tetragonal In₂AlAs₃ in I4̄m2, tetragonal | LDA | volume of the conventional unit cell: 305.9 Å³ | number of formula units Z: 2
hexagonal LiLa₂Al₃ in P6₃/mmc, hexagonal | r2SCAN | volume of the conventional unit cell: 274.0 Å³ | number of formula units Z: 2
NaMgBN2 in I-4m2 | TM | volume of the conventional unit cell: 147.0 Å³ | number of formula units Z: 2
rhombohedral LAO in R3̄c, rhombohedral | r2SCAN | volume of the conventional unit cell (hexagonal axes): 327.3 Å³ | number of formula units Z: 6
RaAuTeF in P4/nmm | HSE12s | volume of the conventional unit cell: 207.1 Å³ | number of atoms in the cell: 8 | volume per atom: 25.89 Å³
hexagonal Hf₆FeGa₂ in P6̄2m, hexagonal | PBEsol | volume of the conventional unit cell: 167.1 Å³ | number of atoms in the cell: 9 | volume per atom: 18.57 Å³
cubic SrCaSc₄O₈ in F4̄3m, cubic | r2SCAN+D3(BJ) | volume of the conventional unit cell (56 atoms): 762.4 Å³
tetragonal Al₂NiCu₂ in I4/mmm, tetragonal | PBEsol | volume of the conventional unit cell (10 atoms): 120.4 Å³
hexagonal VMoN₂ in P6₃/mmc, hexagonal | r2SCAN | volume of the conventional unit cell: 73.68 Å³ | number of formula units Z: 2
tetragonal LiAg₄F₅ in I4/m, tetragonal | HSE06 (remark: doubtful: this method may have relaxed the cell to another structure than the given one) | volume of the conventional unit cell (20 atoms): 282.2 Å³
TiVMo2O6 in R3 | PBEsol (remark: doubtful: it relaxed to a cell whose proportions differ from the given one's by over 8%) | volume of the conventional unit cell (hexagonal axes): 304.9 Å³ | number of atoms in the cell: 30 | volume per atom: 10.16 Å³
W2SeTe3 in P3m1 | PBE+D3(BJ)-ATM | volume of the conventional unit cell: 140.2 Å³ | number of atoms in the cell: 6
cubic Mn₃Ir in Pm3̄m, cubic | BEEF-vdW (remark: doubtful) | volume of the conventional unit cell: 47.87 Å³ | number of atoms in the cell: 4
monoclinic Li₃AlGa₂O₆ in C2/m, monoclinic | revPBE | volume of the conventional unit cell (24 atoms): 218.5 Å³
BaThFe6Ir2Sb24 in R-3 | r2SCAN | volume of the conventional unit cell (hexagonal axes, Z = 3): 2334 Å³
monoclinic NaAuI₃ in C2/m, monoclinic | r2SCAN | volume of the conventional unit cell: 746.3 Å³ | number of atoms in the cell: 20 | volume per atom: 37.32 Å³